Computed values

[DFT-r2SCAN] Nb2 O7 Sn2(111̄) slab (space group C2/m, monoclinic), outermost layer 2 O, subsurface SnNb, from the bulk band edges: surface ionization energy = 6.9 eV
[r²SCAN+rVV10 with HSE06 band edges] orthorhombic ZnGeN₂(010) on an orthorhombic CdP₂(110) substrate, lattice match 3: valence offset (film less substrate) = -0.757 eV, conduction offset (film less substrate) = 0.390 eV
[r²SCAN+rVV10] C₂₄H₁₆HgMn₂N₄S₆Sb₂ (space group P1̄, triclinic): elastic constant (C24) = -1.5 GPa, elastic constant (C25) = -1.8 GPa, elastic constant (C26) = 5.7 GPa, elastic constant (C34) = 7.1 GPa, elastic constant (C35) = -0.5 GPa, elastic constant (C36) = 2.7 GPa
[r²SCAN with HSE06 band edges] B1 Ca1 N3 Sr2 (space group P4/mmm, tetragonal), Li-on-Ca substitution (Li_Ca), in the growth regime where the defect forms most readily: formation energy with Fermi level at valence band top (charge +3) = -0.15 eV, formation energy with Fermi level at valence band top (charge +2) = 0.38 eV, formation energy with Fermi level at valence band top (charge -1) = 2.21 eV
[DD-r²SCANH] Na2AuCoO4 (space group Pm), at 6 GPa: magnetic moment = 0.0 μB per atom
[DFT-r2SCAN] Ba1 Cr1 O6 Te1 (space group C2, monoclinic): energy above hull = 30 meV/atom, cohesive energy = 4.81 eV/atom, density = 5.16 g/cm³, formation energy with spin-orbit coupling = -2.045 eV/atom
[r²SCAN+rVV10] C₁₂H₁₁N₃O₄ (space group P2₁, monoclinic): energy above hull = 291 meV/atom, cohesive energy = 5.02 eV/atom, density = 1.55 g/cm³
[r²SCAN+U] Fe₂B₂O₅ (iron pyroborate) (space group P1̄, triclinic), (011̄)-oriented surface, outermost layer O, subsurface Fe: outer atoms move out from slab middle (O) = -0.12 Å
[DFT-HSE06] K1 S5 Ta1 (space group P2₁/c, monoclinic), N-on-S substitution (N_S), reduced coordinates (0.11, 0.73, 0.74), position 4e: transition level above valence band (+1/0) = 0.56 eV, transition level below conduction band (+1/0) = 1.86 eV, transition level above valence band (0/-1) = 0.96 eV, transition level below conduction band (0/-1) = 1.47 eV
[DFT-r2SCAN] Cu3 P7 Sn1 (space group P2₁/m, monoclinic): electron mass (along b) = 0.22 m_e, electron mass (at 14° from c) = 0.26 m_e, electron mass (at 14° from the normal to the bc plane) = 1.2 m_e
[DFT-PBEsol] As1 La1 Pt1 (space group P6̄m2, hexagonal), Hf-on-La substitution (Hf_La), sublattice concentration 1/12: density of states within about 0.4 eV of the Fermi level = 0.427 states/eV per atom
[mBEEF] Cr1 Ni2 Rh1 (space group F222, orthorhombic), (001) biaxial strain, ε∥ = +2.4%, ε⊥ = 0: density of states within about 0.4 eV of the Fermi level = 1.006 states/eV per atom, spin polarisation near the Fermi level = -19.67 %, largest spin moment on one atom = 3.123 μB
[DD-PBE0] SiO2 (space group P21), +4.5% shear strain between [100] and [010]: calculated band gap = 10.3 eV; vs expt.: unstrained SiO2 (amorphous, fused silica): band gap 9.0 eV (298 K)
[DFT-r2SCAN] C1 Cu1 Zr2 (space group Cmcm, orthorhombic) (remark: metallic, and in good metals electrons carry most of the heat): bulk over shear modulus = 3.83, longitudinal sound speed = 5.46 km/s, transverse sound speed = 2.41 km/s, mean sound speed = 2.72 km/s, Debye temperature = 324 K, minimum lattice thermal conductivity = 0.92 W/(m K)
[DFT-r2SCAN] Ag1 Hf1 O6 Te1 (space group C2/c, monoclinic): elastic constant (C46) = 0.7 GPa
[DFT-r2SCAN] Ba3TiSn2O9 (space group P-3m1): static dielectric constant = 29